Simulation summary

[r2SCAN] tetragonal AlGa₂Nb [No. 119]: a-axis resistivity at 300 K = 20 μΩ·cm, resistivity ρc at T = 300 K = 25 μΩ·cm